At the r2SCAN level, TiNiPtAl (F4̄3m, #216) shows a formation energy from the elements of -0.84 eV atom⁻¹.
At the r²SCAN with spin–orbit coupling level, C₄H₆ClCuN₁₀ (P2/c, #13) (remark: The undoped crystal's own electrons and holes change the coefficient by 10 μV/K or more up to 10¹⁸ per cm³ at 300 K, up to 10²⁰ at 600 K and up to 10²⁰ at 900 K, and the second set's often at heavier doping and lower temperature too. Those values hang on the gap, and on giving electrons and holes the same relaxation time. r2SCAN usually makes a gap too narrow. HSE06 gives these bands a gap of 1.34 eV; The holes are so heavy that they may hop rather than move in bands, which the calculation assumes) shows an intrinsic thermopower along the third most conductive direction at 300 K of -296 uV/K, an intrinsic thermopower along the third most conductive direction at 600 K of -104 uV/K and an intrinsic thermopower along the third most conductive direction at 900 K of -32 uV/K.